* Cr5FrTe8 (space group C2/m): HSE calculated energy gap for one spin direction 1.47 eV
* FeRb4TeCl12 (space group P4/mmm): HSE calculated energy gap for one spin direction 3.21 eV
* Tc2FeKO8 (space group C2/m): HSE calculated energy gap for one spin direction 3.82 eV
* Cs3SrB2O6 (space group P-3m1): HSE calculated energy gap for one spin direction 5.16 eV
* SnFeBa2O6 (space group Fm-3m): HSE calculated energy gap for one spin direction 3.06 eV
* ScZnSr2O5 (space group Cmc2_1): HSE calculated energy gap for one spin direction 5.26 eV
* Zn4Na3F12 (space group Im-3): HSE calculated energy gap for one spin direction 6.98 eV
* Sc2RbCs3Br9 (space group P-3m1): HSE calculated energy gap for one spin direction 4.93 eV
* Mn2KCs3Br9 (space group P-3m1): HSE calculated energy gap for one spin direction 4.58 eV
* Np3DyCs2O12 (space group R-3m): HSE (remark: 4f levels left out) calculated energy gap for one spin direction 3.44 eV
* Mn3O4F2 (space group P2_1/c): HSE calculated energy gap for one spin direction 4.56 eV
* LiCr5Te8 (space group F-43m): HSE calculated energy gap for one spin direction 2.25 eV